Computed values

When sodium niobate (NaNbO3) in R3c, #161 is calculated with r2SCAN, the volume of the conventional unit cell (hexagonal axes, Z = 6) is 359.1 Å³ and the volume per atom is 11.97 Å³. We ran TPSS on cubic perovskite yttrium orthoaluminate in Pm-3m, #221 and found that its volume of the conventional unit cell (5 atoms) is 50.38 Å³. When rock-salt InP in Fm-3m is calculated with rev-vdW-DF2, the cell volume V is 171.0 Å³ and the number of atoms in the cell is 8. We ran PBE on B2 CuTi in Pm-3m and found that its conventional cell volume is 29.22 Å³ and its number of formula units Z is 1. When LaSi2Sb in P4/mmm, #123 is calculated with PET-OMat-S (machine-learned potential), the volume of the unit cell (4 atoms) is 90.63 Å³ and the volume per atom is 22.66 Å³. We ran r2SCAN on Mn2Fe3 in C2/c, #15 and found that its unit cell volume (Z = 4) is 265.6 Å³. We ran r2SCAN on perovskite GdTiO3 and found that its volume of the unit cell (20 atoms) is 234.8 Å³ and its volume per atom is 11.74 Å³. We ran r2SCAN on Au2Si in Cmcm, #63 and found that its unit cell volume is 233.6 Å³ and its number of atoms in the cell is 12.